According to r2SCANh, ScAlP2 (I-42d) has a magnetic moment of 0.00 μB/atom.